Simulation summary

DFT (r2SCAN) predicts that rubidium graphite (RbC₈) (Fddd, #70) has a unit cell volume (Z = 8) of 961.2 Å³ and a volume per atom of 13.35 Å³.
PET-MAD-S 1.6 (machine-learned potential) gives lithium hydrogen selenide (LiHSe) (Ama2, #40) a unit cell volume of 218.3 Å³ and a number of formula units Z of 4.
AM05+U gives Mg₄Se₂Te₃Zn (R3m, #160) a unit cell volume (hexagonal axes, 30 atoms) of 891.0 Å³ and a volume per atom of 29.70 Å³.
hybrid DFT (HSE06) gives Au₂PdTa₃ (P4/mmm, #123) a unit cell volume (6 atoms) of 101.2 Å³ and a volume per atom of 16.87 Å³.